## orthorhombic SnGe2Te2Se [Cmc2_1]
r²SCAN+rVV10 results
effective mass of electrons: 0.50 m0

## NaNbTe2 [P-6m2]
DFT (PBEsol) results
remark: without LO-TO splitting
maximum zone-center phonon frequency (no LO-TO splitting): 266 cm-1

## C7H12Li2O11S [P-1], (1-10) surface, ending in Li over O and H
r²SCAN+rVV10 results
isotropic surface stress f (tensile positive): -0.1 N/m

## Lu3TaO7 [C2221]
r2SCAN meta-GGA results
remark: signs depend on the cell's orientation
r41 (electronic contribution): 0.05 pm/V
r63 (electronic contribution): 0.05 pm/V
r52 (electronic contribution): 0.05 pm/V

## L12 Ni3Ge(110) slab, terminated by a half-occupied layer of NiGe over 2 Ni
r2SCAN meta-GGA results
isotropic surface stress f (tensile positive): 2.0 N/m

## monoclinic La2ZnPtO6 [P2_1/c]
r2SCAN meta-GGA results
mean La on-site force constant: 175 N/m
mean Zn on-site force constant: 142 N/m
mean Pt on-site force constant: 639 N/m
mean O on-site force constant: 170 N/m

## monoclinic Ba2LaTaO6 [C2/m], antisite La on the Ta sublattice (La_Ta)
r²SCAN with HSE06 band edges results
remark: further charges may be stable
unpaired electron count at charge -1: 1
unpaired electron count at charge -2: 0.00

## Hf(0001) on cubic LaAlO3(110)
r²SCAN+rVV10 results
shortest interfacial contact distance: 2.00 Å
potential step due to the interface dipole: 1.86 eV